| Formula | Space group | Theory | Result |
|---|---|---|---|
| TlCaSn2(SO4)6 | R3 | r²SCANh | unit-cell volume (hexagonal axes, Z = 6) 2942 Å³ |
| In2AlP2Sb | I4mm | LDA | unit-cell volume (12 atoms) 267.7 Å³ |
| SiSBr2 | C2/m | rVV10 | unit-cell volume (16 atoms) 424.9 Å³ |
| ScInN2 | R-3m | PBEsol | unit-cell volume (hexagonal axes, 24 atoms) 284.6 Å³ |